Simulation summary

compound & symmetry & method & result \\
\hline
TiP-type HfP & - & SCAN & volume of the unit cell (Z = 4) 141.9 Å³; volume per atom 17.74 Å³ \\
Sn$_2$TeS$_3$ & C2, No. 5 & r²SCAN & volume of the unit cell 386.8 Å³; number of atoms in the cell 12 \\
Ba$_2$MnSe$_3$ & Cmcm, No. 63 & r2SCAN+rVV10 & volume of the unit cell (Z = 4) 772.1 Å³ \\
Cu$_2$O & Pn$\bar{3}$m, No. 224 & rSCAN & volume of the unit cell 77.52 Å³; number of formula units Z 2 \\
ScHfCo$_4$ & F$\bar{4}$3m, No. 216 & r²SCAN & volume of the unit cell 325.9 Å³; number of formula units Z 4 \\
HgIn$_4$Bi$_4$Se & R3m, No. 160 & r²SCAN & volume of the unit cell (hexagonal axes, Z = 3) 1108 Å³ \\
MgSnNb$_2$O$_8$ & Amm2, No. 38 & GGA-PBE & volume of the unit cell (24 atoms) 340.4 Å³ \\
BaAg$_2$Sn$_2$ & I4/mmm, No. 139 & GGA-PBE & volume of the unit cell 276.6 Å³; number of formula units Z 2 \\
LaTiVO6 & P-1 & r²SCAN & volume of the unit cell (36 atoms) 490.3 Å³ \\
AgHg$_2$InTe$_4$ & I$\bar{4}$2m, No. 121 & DFT-LDA & volume of the unit cell (Z = 2) 522.2 Å³; volume per atom 32.64 Å³ \\
Na$_2$HgS$_2$ & Pbca, No. 61 & r2SCAN+rVV10 & volume of the unit cell 959.2 Å³; number of formula units Z 8 \\
Tl$_2$TeCl$_6$ & Fm$\bar{3}$m, No. 225 & DFT-LDA & volume of the unit cell (36 atoms) 915.0 Å³; volume per atom 25.42 Å³ \\
Nb$_6$PtGa & Pm$\bar{3}$, No. 200 & r2SCAN+SOC & volume of the unit cell 138.0 Å³; number of atoms in the cell 8 \\
Rh$_8$Sn & I4/mmm, No. 139 & r2SCAN+D3(BJ) & volume of the unit cell 255.0 Å³; number of formula units Z 2; volume per atom 14.17 Å³ \\
MgZnO$_2$ & P4/mmm, No. 123 & r²SCAN & volume of the unit cell 38.09 Å³; number of formula units Z 1; volume per atom 9.523 Å³ \\
YScInN3 & I4mm & PET-MAD-S 1.6+D3(BJ) (machine-learned potential) & volume of the unit cell 153.8 Å³; number of formula units Z 2 \\
SnGe$_3$Se$_3$S & Amm2, No. 38 & BEEF-vdW & volume of the unit cell (16 atoms) 401.0 Å³; volume per atom 25.07 Å³ \\
CaYTe2 & P4/mmm & r²SCAN & volume of the unit cell (4 atoms) 121.7 Å³ \\
Sc4GeTe3 & Cmmm & GGA-PBEsol & volume of the unit cell (16 atoms) 375.8 Å³ \\
Cd4ZrTiO8 & P2221 & r²SCAN & volume of the unit cell 385.3 Å³; number of formula units Z 2; volume per atom 13.76 Å³ \\
ThIrAl & P$\bar{6}$2m, No. 189 & r²SCAN & volume of the unit cell 185.8 Å³; number of atoms in the cell 9 \\
Pb$_3$Ge$_2$Si & P3m1, No. 156 & PET-OMAD-S (machine-learned potential) & volume of the unit cell 185.8 Å³; number of formula units Z 1 \\
CaLaSe$_2$ & R$\bar{3}$m, No. 166 & r²SCAN & volume of the unit cell (hexagonal axes, Z = 3) 326.8 Å³; volume per atom 27.24 Å³ \\
Sc$_9$HfIn$_2$ & P4/mmm, No. 123 & r²SCAN & volume of the unit cell (Z = 1) 281.8 Å³ \\